Calculated properties

[r2SCAN with HSE06 band edges] CuMg2InS4 [I-42m], Li_Mg, in the growth that favours it most (remark: further charges may be stable): defect formation energy of the 0 charge state for EF at the valence band edge = 0.89 eV, defect formation energy of the -1 charge state for EF at the valence band edge = 1.49 eV